Crystal, Space group, Method, E_form [eV per atom]
Na2AcCrH8, P-3m1, DFT (r2SCAN), -0.33